Computed values

Calculations on PdPtB [Fdd2] with DFT-r2SCAN yield an electrons per atom (filled shells, Pd 4d) of 9.2, a band centre from the Fermi level (filled shells, Pd 4d) of -3.16 eV, an electrons per atom (filled shells, Pt 5d) of 8.8, a band centre from the Fermi level (filled shells, Pt 5d) of -4.64 eV, an electrons per atom (filled shells, B 2p) of 2.4 and a band centre from the Fermi level (filled shells, B 2p) of -5.44 eV.